Simulation summary

SrYF5 (C2/c, No. 15), substitutional S impurity at the F site (S_F), 4e site (0, 0.88, 0.25) | r2SCAN with HSE06 band edges (remark: further charges may be stable) | 0–0 transition energy for electron capture starting from charge state 0 5.03 eV | structural relaxation energy after a defect of charge 0 captures an electron 1.63 eV | mean phonon energy of the q → q − 1 electron-capture transition with q = 0 44 meV | lower-bound Huang-Rhys factor for capture of an electron by the defect with charge 0 36.9 | classical activation energy for non-radiative electron capture by a centre of charge 0 1.77 eV | PL band maximum ħω_max for radiative capture of a CBM electron in charge state 0 3.40 eV
C15H13F (Cc, No. 9), substitutional O impurity at the F site (O_F) | r2SCAN+rVV10 with HSE06 band edges (remark: further charges may be stable) | ZPL energy for hole capture by the -1 charge state 2.50 eV | Franck–Condon relaxation energy on hole trapping by the -1 charge state 0.20 eV | average phonon energy for hole capture in charge state -1 122 meV | peak emission energy E_em for hole capture at charge -1 (if radiative) 2.31 eV | emission FWHM at 300 K for hole capture in charge state -1 0.37 eV
ordered W0.875Mo0.125Se2 (P-6m2, No. 187), substitutional Re impurity at the W site (Re_W), 3k site at (0.83, 0.17, 0.5) | r2SCAN+rVV10 with HSE06 band edges | ZPL energy for hole capture by the 0 charge state 0.94 eV | Franck–Condon relaxation energy on hole trapping by the 0 charge state 0.21 eV | average phonon energy for hole capture in charge state 0 18 meV | lower-bound estimate of the Huang–Rhys parameter S for hole trapping in charge state 0 11.8 | classical barrier for nonradiative hole capture in charge state 0 0.62 eV | peak emission energy E_em for hole capture at charge 0 (if radiative) 0.73 eV
Sm3Au3Bi4 (I-43d, No. 220), Bi self-interstitial (Bi_i) | r2SCAN+rVV10 with HSE06 band edges | ZPL energy for hole capture by the +1 charge state 0.40 eV | Franck–Condon relaxation energy on hole trapping by the +1 charge state 0.07 eV | peak emission energy E_em for hole capture at charge +1 (if radiative) 0.33 eV | emission FWHM at 300 K for hole capture in charge state +1 0.14 eV